First-principles data

interface of MgS with ZnCdS (Zn content 50%) on a (001) GaAs substrate | HSE06 + SOC | ΔEc (second layer relative to the first layer): -1.023 eV | ΔEv (first layer relative to the second layer): -0.946 eV | calculated band gap of the first layer: 4.534 eV | calculated band gap of the second layer: 2.565 eV
Ca₂BrClF₂ [No. 99], for T = 600 K | r2SCAN+rVV10 | median mean free path Λ of thermal energy carriers: 3.9 nm | thermal-conductivity-weighted median phonon group velocity: 2.7 km s⁻¹ | median relaxation time τ of the heat carriers: 1.6 ps
yttrium gallium selenide Y₂GaSe [No. 63] | r2SCAN (remark: metallic, and in good metals electrons carry most of the heat) | bulk-to-shear modulus ratio: 1.53 | longitudinal acoustic velocity: 5.07 km s⁻¹ | transverse wave speed cT: 3.00 km s⁻¹ | average sound speed v_avg: 3.32 km s⁻¹ | Debye temperature TD: 343 K | minimum lattice thermal conductivity κ_min: 0.74 W m⁻¹ K⁻¹
Ta-Nb-W compound Ta₆NbW₃ [No. 11] | r2SCAN | resistivity–mean free path product along the worst axis: 9.43 ×10⁻¹⁶ Ω m²
Ti2Zn2Sn [Cmmm] | r2SCAN | resistivity–mean free path product along the worst axis: 40.6 ×10⁻¹⁶ Ω m²
LiCr₂SbO₆ [No. 146] | r2SCAN+U | magnetization: 0.68 T
Ca-Sc-Mg compound CaScMg₆ [No. 187] | r2SCAN | imaginary part of the interband dielectric function at 0.5 eV: 90 | imaginary part of the interband dielectric function at 0.75 eV: 56 | imaginary part of the interband dielectric function at 1 eV: 37 | imaginary part of the interband dielectric function at 1.25 eV: 24 | imaginary part of the interband dielectric function at 1.5 eV: 20 | imaginary part of the interband dielectric function at 2 eV: 12
MnBi (101̄0) (P6₃/mmc)/Cu₂CdGeTe₄ (110) (I4̄2m) | r2SCAN+rVV10 | shortest interfacial contact distance: 2.59 angstrom | dipole potential step across the interface: -0.46 eV
cesium chromium sulfide CsCr₅S₈ [No. 12] | r2SCAN shifted to the HSE06 gap | long-wavelength limit of the optical refractive index n∞: 2.84 | electronic dielectric constant: 8.09 | refractive index at 589 nm: 3.34 | Δn (long-wavelength limit): 0.153 | birefringence at 589 nm: 0.154 | direct absorption edge (α = 1 μm⁻¹): 2.23 eV
Sc₃CP [No. 63] | PBEsol | volume per atom: 16.1 Å^3/atom
2D heterostructure MoSeS/Bi₂Te₃ | r2SCAN+rVV10 | interlayer binding energy per unit area: 15.41 meV Å⁻² | interfacial distance: 3.476 angstrom | interlayer dipole step: 0.097 eV
Ca5Ga2 [Ibam] | r2SCAN | Bader volume averaged over Ca sites: 18.3 Å3 | Bader volume averaged over Ga sites: 59.8 Å3